First-principles data

At the PBEsol+DMFT level, rhombohedral VWS₃Se (R3m, no. 160) shows an electronic heat capacity coefficient γ of 13.512 mJ/(mol K²).

At the PBEsol+DMFT level, orthorhombic Rh₅Ni (Cmmm, no. 65) shows an electronic heat capacity coefficient γ of 35.850 mJ/(mol K²).

At the PBEsol+DMFT level, NbMo2 (P-3m1) shows an electronic heat capacity coefficient γ of 4.365 mJ/(mol K²).

At the PBEsol+DMFT level, AgNi2InSb (P3m1) (on the lattice of CoNi2InSb) shows an electronic heat capacity coefficient γ of 4.300 mJ/(mol K²).

At the PBEsol+DMFT level, monoclinic Ni₇Li₃ (C2/m, no. 12) shows an electronic heat capacity coefficient γ of 80.03 mJ/(mol K²).

At the PBEsol+DMFT level, orthorhombic Ti₂Cu₃Ni (Cmmm, no. 65) shows an electronic heat capacity coefficient γ of 22.308 mJ/(mol K²).

At the PBEsol+DMFT level, trigonal PdPtZnTe₆ (P312, no. 149) (lattice fixed to that of PdPtNiTe₆) shows an electronic heat capacity coefficient γ of 10.917 mJ/(mol K²).

According to PBEsol+DMFT, tetragonal BaFeRhP₂ (I4̄m2, no. 119) has an electronic heat capacity coefficient γ of 5.580 mJ/(mol K²).

According to PBEsol+DMFT, tetragonal Fe₅B₂Ga (I4/mcm, no. 140) (lattice fixed to that of Fe₅B₂Si) has an electronic heat capacity coefficient γ of 71.136 mJ/(mol K²).

According to PBEsol+DMFT, monoclinic WNb (P2₁/m, no. 11) has an electronic heat capacity coefficient γ of 3.110 mJ/(mol K²).

At the PBEsol+DMFT level, CoB (Cmcm) (+3.38% shear strain between [010] and [100]) shows an electronic heat capacity coefficient γ of 1.960 mJ/(mol K²). Experimentally, unstrained CoB (Pnma) has a Sommerfeld coefficient of 0.66 mJ/(mol K²).

According to PBEsol+DMFT, rhombohedral niobium(IV) sulfide (NbS₂) (R3̄m, no. 166) has an electronic heat capacity coefficient γ of 5.319 mJ/(mol K²). When NbS2 (phase not stated) is measured, the Sommerfeld coefficient is 10.71 mJ/(mol K²).